crystal & space group & functional & compression modulus [GPa] \\
\hline
monoclinic GdNi$_3$O$_6$ & C2/m, No. 12 & r²SCAN+U & 132 \\
monoclinic Cd$_4$HfGeO$_8$ & C2/m, No. 12 & SevenNet-l3i5 (machine-learned potential) & 124 \\